Simulation summary

formula  space group  system  functional  remark  result  experiment
SnInCoLa2  P4/mmm, #123  -  r²SCAN  -  R(450 nm) 52 %; R(550 nm) 52 %; R(633 nm) 49 %; R(650 nm) 49 %  -
GaInS3  Cmc21, #36  point defect V_{In}  r2SCAN+rVV10 with HSE06 band edges  further charges may be stable  (2−/3−) thermodynamic transition level above the valence band edge 1.89 eV; (2−/3−) thermodynamic transition level below the conduction band edge 0.88 eV  -
wurtzite MgSe  P63mc  -  G0W0 with spin-orbit coupling  -  calculated band gap E_g 4.5 eV  MgSe (zinc blende, F-43m): band gap 4.05 eV (300 K)
ZrSr2O4  Pbam, #55  point defect Al_{Zr}, Δμ at the growth limit of lowest defect ΔH_f  r2SCAN with HSE06 band edges  -  energy of defect formation with the Fermi level at the gap centre 0.61 eV  -